trigonal Zr2Rh3Cu (No. 164)
functional: r2SCAN
enthalpy of formation: -0.7 eV per atom